DFT results

According to full matrix elements in PBEsol, on HSE06's bands, tetragonal Ba$_{2}$OTe [P4/nmm, tetragonal] has an electron mobility calculated with full electron–phonon matrix elements of 45 cm²/Vs and a μ$_{p}$ (full-matrix-element calculation) of 13 cm²/Vs.
At the r2SCAN level, Mg6Rh5Au [Cmmm] shows a DOS at E$_{F}$ with SOC of 0.40 per eV per atom.
According to r2SCAN, monoclinic Cs$_{2}$KAsO$_{4}$ [P2$_{1}$/m, monoclinic] has an As NQCC (absolute value) of 13.3 MHz and a position of the highest-frequency peak in the arsenic NQR spectrum of 6.79 MHz.
According to r2SCAN+rVV10, La4Sb3Te [P2/c] has a DOS at E$_{F}$ with SOC of 0.30 per eV per atom.
At the r2SCAN level, orthorhombic ScTi$_{2}$N$_{2}$ [Immm, orthorhombic] shows a one-dimensional rms displacement of Sc atoms at 298 K of 0.062 Å, a one-dimensional rms displacement of Ti atoms at 298 K of 0.056 Å and a one-dimensional rms displacement of N atoms at 298 K of 0.061 Å.
At the HSE06, on the structure from r2SCAN+rVV10 level, cubic ordered Ga$_{0.75}$Al$_{0.25}$Sb [P-43m, cubic] shows a high-frequency dielectric constant (HSE06) of 12.65.
According to PBEsol, monoclinic In$_{2}$Al$_{3}$O$_{8}$ [C2/m, monoclinic] has a calculated band gap of 0.00 eV.
According to r2SCAN, AuCoS2 [P2/c] has a bulk modulus B$_{0}$ of 116 GPa.
At the r2SCAN level, orthorhombic Ca$_{2}$PO$_{3}$N [Pnma, orthorhombic] shows a hydrostatic pressure coefficient of the energy gap of 48.1 meV/GPa, a calculated hydrostatic deformation potential of the gap (dE_g/dlnV) of -4.81 eV, a calculated derivative of the smallest direct gap with respect to ln V of -4.78 eV and an incompressibility K of 99.9 GPa.
At the vdW-DF2 level, cubic Sr$_{2}$YFeO$_{6}$ [Fm-3m, cubic] (remark: not the ground state) shows a formation enthalpy of -2.84 eV atom⁻¹.
At the r2SCAN level, monoclinic BaBiGaO$_{4}$ [P2$_{1}$/m, monoclinic] shows an atomic volume of 18.1 Å3/atom.
According to r2SCAN, tetragonal Mg$_{4}$CuGa$_{5}$ [I4, tetragonal] has a first-neighbor distance r(Cu–Ga) of 2.37 Å and a first-neighbor distance r(Mg–Cu) of 2.73 Å.
According to r2SCAN+rVV10, monoclinic C$_{6}$H$_{8}$N$_{2}$O$_{2}$S$_{2}$ [P2$_{1}$/c, monoclinic] has a calculated band gap of 3.15 eV.
At the LAK level, cubic Lu$_{3}$PbC [Pm-3m, cubic] shows a density of electronic states g(E) within roughly 0.2 eV on either side of the Fermi level of 0.432 states/eV per atom.
According to r2SCAN with HSE06 band edges, selenium-site nitrogen (N$_{\mathrm{Se}}$) in tetragonal CuZn$_{2}$AlSe$_{4}$ [I-42m, tetragonal] (growth conditions giving the lowest defect formation energy) (remark: further charges may be stable) has a defect formation energy at the valence band maximum (q = 0) of 2.98 eV and a defect formation energy at the valence band maximum (q = -1) of 3.40 eV.
According to r2SCAN, monoclinic RbSrOs$_{2}$O$_{8}$ [C2/m, monoclinic] has a net spin magnetic moment including spin–orbit interaction of 0.99 μB per formula unit.
According to r2SCAN, hexagonal Sm$_{3}$CoAlS$_{7}$ [P6$_{3}$, hexagonal] has a largest local spin moment inside an atomic sphere, neglecting 4f moments of 2.44 μB and an energy difference E$_{non}$-AM − E$_{AM}$ between the most stable non-altermagnetic and altermagnetic orders of -18 meV per magnetic atom.
According to r2SCAN with HSE06 band edges, indium-site magnesium (Mg$_{\mathrm{In}}$) in trigonal Cu$_{2}$ScInO$_{4}$ [P-3m1, trigonal] (growth conditions giving the lowest defect formation energy) (remark: further charges may be stable) has a defect formation energy at the valence band maximum (q = -1) of 1.00 eV.
At the r2SCAN+rVV10 level, tetragonal AgMg$_{2}$GaSe$_{4}$ [I-42m, tetragonal] shows a distance to the convex hull of 17 meV per atom, an E$_{coh}$ per atom of 3.56 eV atom⁻¹ and a density of 4.46 g/cm^3.
According to r2SCAN, TiV5Mn4 [P4/mmm] has an elastic shear modulus of 71.8 GPa, a Young's modulus of elasticity of 169 GPa, a lateral contraction ratio ν of 0.17, a density of 6.32 g/cm^3, an incompressibility K of 84.7 GPa and an A^U of 0.08.
According to r2SCAN+D4, antifluorite dimagnesium carbide (biaxial ε$_{∥}$ = +1.5%, (001) plane) has an ε$_{s}$ of 16.0.
According to r2SCAN, orthorhombic HfVW [Imma, orthorhombic] has an elastic constant C$_{44}$ of 64.1 GPa, an elastic constant C$_{55}$ of 48.5 GPa and an elastic constant C$_{66}$ of 47.7 GPa.
At the r2SCAN+rVV10 level, monoclinic C$_{7}$H$_{7}$Cl$_{2}$N [P2$_{1}$/c, monoclinic] shows a distance to the convex hull of 250 meV per atom, an E$_{coh}$ per atom of 4.69 eV atom⁻¹ and a density of 1.62 g/cm^3.
At the r2SCAN with HSE06 band edges level, GaSb (001) covered by RuZn$_{3}$ (remark: this method failed its lab check) shows a barrier height Φ$_{Bn}$ of 0.35 eV and a barrier height Φ$_{Bp}$ of 0.19 eV.